{"compound": "Nb4InGeN2", "space_group": "P-6m2, #187", "method": "PBEsol+DMFT", "electronic heat capacity coefficient γ [mJ/(mol K²)]": 9.944}
{"compound": "dimanganese nitride (Mn2N)", "space_group": "P63/mmc, #194", "system": "+1.2% (0001) biaxial strain", "method": "PBEsol+DMFT", "electronic heat capacity coefficient γ [mJ/(mol K²)]": 9.456}
{"compound": "NiAl3 with 2 of 8 Ni atoms replaced by Fe and 10 of 24 Al atoms by In", "method": "r²SCAN", "remark": "it fails the test of stability", "volume change on forming from the elements [%]": -7.42, "heat of formation [eV/atom]": -0.174, "energy above competing phases [eV/atom]": 0.17}
{"compound": "La6Zn5Al", "space_group": "Cmmm, #65", "method": "r²SCAN", "energy above hull [meV/atom]": 16, "cohesive energy [eV/atom]": 3.21, "states at Fermi level [per eV per atom]": 1.00, "unenhanced Sommerfeld coefficient [mJ/(mol K²)]": 28.4, "density [g/cm³]": 6.16}
{"compound": "La2Cu2Si", "space_group": "C2/m", "method": "r²SCAN", "energy above hull [meV/atom]": 60, "cohesive energy [eV/atom]": 4.48, "states at Fermi level [per eV per atom]": 0.70, "unenhanced Sommerfeld coefficient [mJ/(mol K²)]": 8.30, "density [g/cm³]": 6.21}
{"compound": "cubic perovskite potassium zinc fluoride (KZnF3)", "method": "r²SCAN", "vibrational entropy (50 K) [J/(mol K)]": 10.5, "vibrational entropy (100 K) [J/(mol K)]": 43.0, "vibrational entropy (200 K) [J/(mol K)]": 101.5, "vibrational entropy (298 K) [J/(mol K)]": 144.5, "vibrational entropy (600 K) [J/(mol K)]": 226.5, "vibrational entropy (1000 K) [J/(mol K)]": 289.0}
{"compound": "SbSiTe3", "space_group": "R-3, #148", "system": "element: Sb", "method": "PBEsol, harmonic", "ratio of the lowest phonon gap's upper edge to its lower (1 if there is no gap) by PBEsol": 1.44, "zero-point energy by PBEsol [meV per atom]": 25.1, "vibrational entropy at 298 K by PBEsol [J/(mol K)]": 217.5, "mean frequency of Sb's vibrations by PBEsol [cm⁻¹]": 93, "mean force constant of Sb by PBEsol [N/m]": 74, "root-mean-square displacement of Sb along one axis at 0 K by PBEsol [Å]": 0.0452}
{"compound": "CdSnPSb", "space_group": "I212121, #24", "method": "GGA-PBEsol", "lowest optical phonon at the zone centre (negative if imaginary) [cm⁻¹]": 40.58, "mean linear thermal expansion coefficient at 300 K [10⁻⁶/K]": 4.321, "mean Grüneisen parameter at 300 K": 0.498, "heat capacity at constant pressure at 300 K [J/(mol K)]": 94.44, "entropy at 298.15 K [J/(mol K)]": 159.12}
{"compound": "Y3NbFe8", "space_group": "R3m, #160", "method": "r²SCAN", "energy above hull [meV/atom]": 51, "cohesive energy [eV/atom]": 4.64, "states at Fermi level [per eV per atom]": 0.29, "unenhanced Sommerfeld coefficient [mJ/(mol K²)]": 8.2, "density [g/cm³]": 7.03}
{"compound": "Pd7BiSb2", "space_group": "I4/mmm, #139", "method": "r²SCAN", "energy above hull [meV/atom]": 71, "cohesive energy [eV/atom]": 3.94, "states at Fermi level [per eV per atom]": 0.58, "unenhanced Sommerfeld coefficient [mJ/(mol K²)]": 13.7, "density [g/cm³]": 10.75, "formation energy with spin-orbit coupling [eV/atom]": -0.305}
{"compound": "Mg6PdAu3", "space_group": "P21/m, #11", "method": "r²SCAN", "energy above hull [meV/atom]": 43, "cohesive energy [eV/atom]": 3.00, "states at Fermi level [per eV per atom]": 0.28, "unenhanced Sommerfeld coefficient [mJ/(mol K²)]": 6.7, "density [g/cm³]": 7.87, "formation energy with spin-orbit coupling [eV/atom]": -0.549}
{"compound": "TiCuAu2", "space_group": "Pmmm", "method": "r²SCAN", "energy above hull [meV/atom]": 81, "cohesive energy [eV/atom]": 4.14, "states at Fermi level [per eV per atom]": 0.42, "unenhanced Sommerfeld coefficient [mJ/(mol K²)]": 3.96, "density [g/cm³]": 13.37, "formation energy with spin-orbit coupling [eV/atom]": -0.311}
{"compound": "Sc6PdTe2", "space_group": "P-62m, #189", "method": "r²SCAN", "energy above hull [meV/atom]": 7, "cohesive energy [eV/atom]": 4.48, "states at Fermi level [per eV per atom]": 1.02, "unenhanced Sommerfeld coefficient [mJ/(mol K²)]": 21.69, "density [g/cm³]": 5.24, "formation energy with spin-orbit coupling [eV/atom]": -0.825}
{"compound": "TiMoZn4", "space_group": "F-43m, #216", "method": "r²SCAN", "energy above hull [meV/atom]": 30, "cohesive energy [eV/atom]": 2.85, "states at Fermi level [per eV per atom]": 0.42, "unenhanced Sommerfeld coefficient [mJ/(mol K²)]": 5.94, "density [g/cm³]": 7.99}
{"compound": "Ca4Bi2O9", "space_group": "P-3c1", "method": "r²SCAN, harmonic, at constant volume", "harmonic heat capacity at 298 K by r2SCAN [J/(mol K)]": 303}
{"compound": "Rh2Si", "space_group": "Pnma, #62", "method": "PET-MAD, by thermodynamic integration", "melting point by a universal potential [K]": 1824, "heat of fusion by a universal potential [kJ/mol]": 68.1, "change of volume on melting by a universal potential [%]": 5.5, "measured": "melting point = 1650 °C"}